Simulation summary

We ran r2SCAN+rVV10 with HSE06 band edges on the Te_{i} defect in SSr3Te2 (space group I4/mmm, No. 139) (at the chemical potential limit most favorable to the defect) (remark: further charges may be stable) and found that its formation energy with Fermi level at valence band top (charge 0) is 0.36 eV.
We ran r2SCAN+SOC on positive charge carriers (holes) in BeF4Rb2 (space group Pnma, No. 62) (remark: The holes are so heavy that they may hop rather than move in bands, which the calculation assumes) and found that its Seebeck coefficient at 900 K (doping 1e+18 per cm³) is 909 μV/K, its Seebeck coefficient at 900 K (doping 1e+19 per cm³) is 710 μV/K, its Seebeck coefficient at 900 K (doping 1e+20 per cm³) is 512 μV/K and its Seebeck coefficient at 900 K (doping 1e+21 per cm³) is 314 μV/K.
We ran r²SCAN on Cu16Ga15MoSe24S8 (space group P1) (remark: the magnetic order is undecided) and found that its largest atomic moment is 0.60 μB, its magnetisation is 0.01 T and its lead of parallel spins over the best other order is 0.0 meV per magnetic atom.
When electrons in the conduction band of MgO2Zn (space group P3m1, No. 156) is calculated with r2SCAN+SOC, the Seebeck coefficient at 900 K (doping 1e+18 per cm³) is -478 μV/K, the Seebeck coefficient at 900 K (doping 1e+19 per cm³) is -283 μV/K and the Seebeck coefficient at 900 K (doping 1e+20 per cm³) is -116 μV/K.
When Au2FeNi (space group P4mm, No. 99) is calculated with r²SCAN, the site moments (Fe) is 3.19 μB and the site moments (Ni) is 0.75 μB.
We ran r²SCAN on Cs2F6KZn (space group Fm-3m, No. 225) and found that its unscreened plasma energy of free electrons is 0.89 eV, its lowest plasmon is 0.62 eV, its width of clear window above plasmon is 0.39 eV, its sunlight absorbed by an opaque piece is 90 %, its daylight through a 10 nm film is 91 % and its mean interband ε2 from 800 to 2500 nm is 0.60.
We ran r2SCAN+rVV10 on C7H14O6 (space group C2, No. 5) and found that its mean Bader basin volume (C) is 6.4 Å³, its mean Bader basin volume (H) is 5.0 Å³ and its mean Bader basin volume (O) is 14.4 Å³.
When CuHfS4Y (space group Imma, No. 74) is calculated with HSE06+SOC, the undoped Seebeck coefficient (a, 600 K) is -20 μV/K, the undoped Seebeck coefficient (a, 900 K) is -95 μV/K, the undoped Seebeck coefficient (b, 600 K) is -569 μV/K, the undoped Seebeck coefficient (b, 900 K) is -332 μV/K, the undoped Seebeck coefficient (c, 600 K) is -238 μV/K and the undoped Seebeck coefficient (c, 900 K) is -115 μV/K.
We ran r2SCAN+rVV10 on I4/mcm Cr5B3(001) on Pnma BaI2(100) (remark: this method failed a lab check: work of separation) and found that its work of separation is 1.25 J/m².
We ran LDA on the neutral v_{Hf} defect (14-fold site) in Cu2GaHf2InPd2 (space group P-4m2, No. 115) (32-site supercell) and found that its density of states within about 0.4 eV of the Fermi level is 0.450 states/eV per atom.
We ran r²SCAN on Al3GaN4 (space group Pmn2_1, No. 31) and found that its formation energy is -1.39 eV per atom.
We ran r2SCAN+rVV10 on BeO (space group F-43m) and found that its shear modulus is 166 GPa and its Young's modulus is 401 GPa. When BeO (P63mc) is measured, the shear modulus is 165 GPa (293 K, polycrystal average from single-crystal data). When BeO (wurtzite, P63mc) is measured, the Young's modulus is 310 GPa (ceramic, 298 K).